Simulation summary

| formula | space group | method | remark | result |
|---|---|---|---|---|
| vacancy-ordered double perovskite rubidium hexabromostannate(IV) | - | DFT-LDA | - | volume of the conventional unit cell (36 atoms) 1102 Å³ |
| Pb2SnSTe2 | Imm2 | PET-OMAD-S (machine-learned potential) | - | volume of the conventional unit cell 360.0 Å³; number of formula units Z 2; volume per atom 30.00 Å³ |
| ScAlCO | R-3m | DFT (r2SCAN) | - | volume of the conventional unit cell (hexagonal axes) 278.4 Å³; number of atoms in the cell 24; volume per atom 11.60 Å³ |
| monoclinic Cs2 Si1 Te3 | C2/m | DFT (PBE) | - | volume of the conventional unit cell (24 atoms) 1195 Å³ |
| tetragonal Br1 Cl1 Cu2 | P-4m2 | DFT (PBEsol) | - | volume of the conventional unit cell 80.55 Å³; number of formula units Z 1 |
| Pb2HfTiO6 | R3m | PBE+U | - | volume of the conventional unit cell (hexagonal axes) 411.2 Å³; number of formula units Z 3 |
| CsKTl2Se4 | I422 | PET-MAD-S 1.6 (machine-learned potential) | - | volume of the conventional unit cell (16 atoms) 521.4 Å³ |
| SiGe | Pmma | DFT (PBE) | - | volume of the conventional unit cell 87.93 Å³; number of atoms in the cell 4 |
| SnSiO4 | P-6m2 | DFT (PBEsol) | - | volume of the conventional unit cell 268.5 Å³; number of atoms in the cell 12 |
| trigonal hafnium zirconium titanium nitride (HfZrTiN3) | P3m1 | MACE-MPA-0 (machine-learned potential) | - | volume of the conventional unit cell 134.5 Å³; number of formula units Z 2 |
| cubic barium zirconium manganese oxide (Ba2ZrMnO6) | Fm-3m | r2SCAN+rVV10 | not the ground state | volume of the conventional unit cell (Z = 4) 521.6 Å³ |
| monoclinic As1 In3 N1 Sb1 | Cm | PET-OMAD-S (machine-learned potential) | - | volume of the conventional unit cell (12 atoms) 304.9 Å³ |
| monoclinic Sr2AuIn3 intermetallic | Cm | HISS | - | volume of the conventional unit cell (Z = 2) 338.0 Å³; volume per atom 28.16 Å³ |
| triclinic europium magnesium neptunium oxide (Eu2MgNpO6) | P-1 | DFT (r2SCAN) | - | volume of the conventional unit cell 270.0 Å³; number of atoms in the cell 20 |
| orthorhombic CaLaPd6Au4 intermetallic | Immm | DFT (r2SCAN) | - | volume of the conventional unit cell 461.5 Å³; number of formula units Z 2; volume per atom 19.23 Å³ |
| Heusler TiRu2Sn | Fm-3m | HSEsol | - | volume of the conventional unit cell (Z = 4) 236.0 Å³ |